First-principles data

DFT-r2SCAN gives CaAu3Al2 (Pnma) a quadrupole coupling size (Al) of 4.68 MHz and a highest NQR line (Al) of 1.28 MHz.

DFT-r2SCAN predicts that Ag5Ga2 (C2/c) has a formation energy of 0.01 eV per atom.